## Ti2Pb2BaO7 (#155)
r2SCAN results
valence-band hole effective mass within the ab plane: 1.5 m_e
hole effective mass along [001]: 2.0 m_e

## SrBiSe2F (P4/nmm), Se vacancy, site 2c at 0.25 0.25 0.81, in the growth that favours it most
r²SCAN+rVV10 with HSE06 band edges results
remark: further charges may be stable; By its imaginary polar vibration the perfect crystal would distort at 0 K, and these numbers are for the undistorted form
defect formation energy at mid-gap: 0.18 eV

## AlCu3Se4 (#121)
r2SCAN results
bulk elastic modulus: 74 GPa

## Mn2Ba4O7 (#64)
r²SCAN+U results
m*h,b: 1.3 m_e

## C9H7ClN2S2 (#4)
r²SCAN+rVV10 results
formation energy relative to the convex hull: 323 meV/atom
cohesive energy (E_coh): 4.85 eV per atom
crystallographic density Dx: 1.61 g/cm^3

## AgTiHf (#129)
v2-sregTM results
DOS near EF (about ±0.2 eV): 1.018 states/eV per atom

## MgAgF4 (P21/c), (001) surface, 8.1 Å film
HSE06 results
computed band gap: 0.00 eV

## WTeSe/PdS2 heterobilayer
r²SCAN+rVV10 with HSE06 band edges results
electron barrier from PdS2 into WTeSe: 0.067 eV

## PdBaSb (#194)
r²SCAN+rVV10 results
occupation n_5p per Ba atom: 6.0
occupied Ba 5p band centre relative to EF: -13.18 eV
occupation n_4d per Pd atom: 9.5
occupied Pd 4d band centre relative to EF: -2.48 eV
occupation n_5s per Sb atom: 1.7
occupied Sb 5s band centre relative to EF: -8.94 eV

## Ca6SSe3Te2 (#12)
r2SCAN results
lowest ω_opt(Γ) (< 0 if imaginary): 62.40 cm⁻¹
κl,avg (300 K): 4.574 W/mK
mean κ_lat of the monoisotopic crystal at room temperature: 4.668 W/mK

## Ir3ZnB2 (Pmma)
r2SCAN results
bare Drude plasma energy: 4.86 eV
lowest principal unscreened plasma frequency: 3.62 eV
solar energy absorption of an opaque layer: 47 %
luminous transmittance of a 10 nm thick film: 33 %
hyperbolic window width: 0.00 eV
avg. Im ε_inter for λ from 800 to 2500 nm: 24

## Ga3InZn3 (#194)
r2SCAN results
hyperbolic window width: 0.00 eV
avg. Im ε_inter for λ from 800 to 2500 nm: 95

## HfSnPtSe6 (R3)
r²SCAN+D3(BJ) results
lowest ω_opt(Γ) (< 0 if imaginary): 23.62 cm⁻¹

## Al5ScN6 (#156)
PET-MAD-S 1.6 (machine-learned potential) results
lowest ω_opt(Γ) (< 0 if imaginary): 84.38 cm⁻¹
κl,avg (300 K): 97.12 W/mK
κL (⊥ c, 300 K): 125.7 W/mK
lattice contribution to the c-axis thermal conductivity at room temperature: 39.92 W/mK
mean κ_lat of the monoisotopic crystal at room temperature: 97.20 W/mK

## Mg3Pt4Cu (P4/mmm)
r2SCAN results
density of states at the Fermi level: 0.24 per eV per atom

## TiNi5Ge (P63/mmc)
r2SCAN results
atomic volume: 11.8 Å³/atom

## Ti2CO (#141)
PBEsol+DMFT results
largest persistent d-electron local moment in the paramagnet: 0.064 Bohr magnetons
largest instantaneous d-electron local moment: 1.502 Bohr magnetons
mass enhancement m*/m: 1.184

## MgCsH3 (#166), (10-11)-oriented surface, terminated by half a layer of CsH, with Cs beneath
r2SCAN results
isotropic surface stress f (tensile positive): 0.2 N/m

## strontium nitride fluoride (Sr2NF) (#227), substitutional O impurity at the N site (ON)
r²SCAN with HSE06 band edges results
(-/+) transition level above the valence band: 2.06 eV
(-/+) transition level below the conduction band: 0.39 eV

## InGaSnF6 (P3m1)
r²SCAN+rVV10 results
closest Ga–F contact distance: 1.87 Å
closest Sn–F contact distance: 2.20 Å
closest In–F contact distance: 2.46 Å

## beta-aluminum trifluoride
HSE06 results
electronic dielectric constant: 1.78
optical refractive index: 1.34
birefringence Δn: 0.007
normal-incidence reflectivity from ε∞: 0.021
optical polarizability: 2.42 Å³ per formula unit
lab value: AlF3 (R-3c): refractive index = 1.38 (at 589 nm)

## RhTi3 (#63)
r2SCAN results
shear modulus: 61.4 GPa
modulus of elasticity in tension: 162 GPa
ν: 0.32
crystallographic density Dx: 6.52 g/cm^3
bulk modulus B: 148 GPa
AU: 0.18

## P3121 Te(10-10) on P4/nmm TmOI(001)
r²SCAN+rVV10 results
work of separation W_sep: 0.200 J/m^2
closest atomic contact across the interface: 3.81 Å
interface dipole potential step ΔV: 0.0957 eV

## Bi2Cd2RbCs (#99), using the CsRbMg2Bi2 cell parameters
MACE-MPA-0 (machine-learned potential) results
lowest ω_opt(Γ) (< 0 if imaginary): 33.57 cm⁻¹